First-principles data

1. HfSi(001) deposited on CaF2(111): r²SCAN+rVV10 shortest nearest-neighbour distance across the interface 2.14 Å, potential step due to the interface dipole 0.86 eV
2. LuMg(110) deposited on Rb2O(111): r²SCAN+rVV10 shortest nearest-neighbour distance across the interface 3.79 Å, potential step due to the interface dipole 2.26 eV